First-principles data

According to r2SCAN, Ti2Sn intermetallic in P63/mmc (+1.5% biaxial strain in the (0001) plane) has a lowest optical phonon frequency at Γ (imaginary shown as negative) of 86.68 cm-1.

According to r2SCAN+rVV10, rubidium thallium calcium bromide (RbTlCaBr6) in P-31c has a Br 4p-band center vs. VBM (occupied states) of -0.86 eV.